Calculated properties

## As3 Cd2 K1 Mg2 (R-3m)
PBEsol results
net magnetic moment: 0.00 μB per formula unit

## As2 Ca1 Pb2 (R-3m)
r2SCAN+rVV10 results
net moment per formula unit: 0.00 μB

## Te6 Ti3 Tl1 (P-3m1)
r2SCAN results
magnetic moment per formula unit: 0.00 μB

## Al4 Co5 Fe1 (P4/mmm)
r2SCAN results
magnetic moment: 5.61 μB/formula unit

## Ca2 H1 K1 O9 Si3 (P-1)
r2SCAN results
total magnetic moment: 0.00 μB/formula unit

## O2 Zr1 (P4/n)
r2SCAN+rVV10 results
total magnetic moment per formula unit: 0.00 μB

## Ag4 Pt7 (R-3m)
r2SCAN results
total magnetic moment: 0.00 μB per formula unit

## Cd1 Cs1 Rb1 Se4 Si1 (C2/c)
r2SCAN+rVV10 results
total magnetic moment: 0.00 μB per formula unit